Simulation summary

Calculations on MnO6SnSr2 (I4/m) ((001) in-plane biaxial strain of +2.4%, no out-of-plane cell relaxation) with GGA-PBEsol (remark: without LO-TO splitting) yield a highest zone-center phonon of 708 cm⁻¹.
Calculations on InAl3N3P (Pm) with r²SCAN (remark: without LO-TO splitting) yield a highest zone-center phonon of 732 cm⁻¹.
With GGA-PBEsol, we obtain for B2NP (I-42d) (ε_[100] = +1%, uniaxial) (remark: without LO-TO splitting) a highest zone-center phonon of 920 cm⁻¹.
Calculations on In2TiZn (P4/mmm) (keeping the ScZnIn2 lattice) with GGA-PBEsol (remark: doubtful: differences from other cells or methods may come from unequal k-meshes, smearings or other settings; without LO-TO splitting) yield a highest zone-center phonon of 198 cm⁻¹.
With HSE, we obtain for RhVZr2 (P4/mmm) (keeping the Ta2VRh lattice) (remark: without LO-TO splitting) a highest zone-center phonon of 286 cm⁻¹.
With r²SCAN, we obtain for Si2Sn (Imm2) (remark: without LO-TO splitting) a highest zone-center phonon of 469 cm⁻¹.
Calculations on AlGa2InP4 (Cm) with GGA-PBEsol (remark: without LO-TO splitting) yield a highest zone-center phonon of 428 cm⁻¹.
Calculations on InOPb3 (Pm-3m) with GGA-PBEsol (remark: without LO-TO splitting) yield a highest zone-center phonon of 98 cm⁻¹.